Simulation summary

Compound & Space group & Theory & Cell volume (8 atoms) [Å³] \\
\hline
trigonal Al2GaInN4 & P3m1, No. 156 & DFT (PBE) & 97.61 \\